{"compound": "Sr2YbTaO6", "space_group": "P21/c", "method": "r²SCAN", "volume of the conventional unit cell [Å³]": 276.6, "number of formula units Z": 2, "volume per atom [Å³]": 13.83}
{"compound": "MgNi26Pd2In8Ga3N8", "space_group": "Pm, #6", "method": "r²SCAN", "unit cell volume [Å³]": 567.4, "number of atoms in the cell": 48, "volume per atom [Å³]": 11.82}
{"compound": "MnScThO5", "space_group": "Pc", "method": "r²SCAN+U", "unit-cell volume (80 atoms) [Å³]": 985.6, "volume per atom [Å³]": 12.32}
{"compound": "CdZn3S3Te", "space_group": "R3m, #160", "method": "PET-OMat-S (machine-learned potential)", "conventional cell volume (hexagonal axes) [Å³]": 572.3, "number of atoms in the cell": 24}
{"compound": "K3SbSe3", "space_group": "P213, #198", "method": "r²SCAN+rVV10", "unit cell volume [Å³]": 915.6, "number of formula units Z": 4, "volume per atom [Å³]": 32.70}
{"compound": "Cd4SSe3", "space_group": "P3m1, #156", "method": "PET-MAD-S 1.6 (machine-learned potential)", "unit-cell volume [Å³]": 223.3, "number of atoms in the cell": 8}
{"compound": "RbMgH2F", "space_group": "P4/mmm, #123", "method": "LDA", "unit cell volume (Z = 1) [Å³]": 63.58}
{"compound": "B2 ScAg", "method": "PBEsol", "volume of the unit cell [Å³]": 38.69, "number of formula units Z": 1, "volume per atom [Å³]": 19.35}